Calculated properties

| formula | symmetry | functional | result |
|---|---|---|---|
| La3ONSe2 | C2/m | r2SCAN meta-GGA | root-mean-square displacement of lanthanum atoms along a at 298 K 0.084 Å; rms displacement of La along the b axis at 298 K 0.078 Å; root mean square atomic displacement (La, ∥ c, 298 K) 0.084 Å; root-mean-square displacement of oxygen atoms along a at 298 K 0.089 Å; rms displacement of O along the b axis at 298 K 0.092 Å; root mean square atomic displacement (O, ∥ c, 298 K) 0.097 Å |
| SrZnOSe | P6_3mc | r2SCAN meta-GGA | root mean square atomic displacement (Se, ∥ c, 298 K) 0.100 Å; Se RMS displacement ⊥ c at 298 K 0.091 Å |
| Na2Al(OH)4Cl | P4/nmm | r2SCAN meta-GGA | root mean square atomic displacement (Na, ∥ c, 298 K) 0.132 Å; Na RMS displacement ⊥ c at 298 K 0.139 Å; root mean square atomic displacement (Al, ∥ c, 298 K) 0.100 Å; Al RMS displacement ⊥ c at 298 K 0.104 Å; root mean square atomic displacement (O, ∥ c, 298 K) 0.121 Å; O RMS displacement ⊥ c at 298 K 0.125 Å |
| Sr6ScCr(BO3)6 | R-3 | r2SCAN+U | root mean square atomic displacement (B, ∥ c, 298 K) 0.071 Å; B RMS displacement ⊥ c at 298 K 0.075 Å; root mean square atomic displacement (O, ∥ c, 298 K) 0.081 Å; O RMS displacement ⊥ c at 298 K 0.089 Å |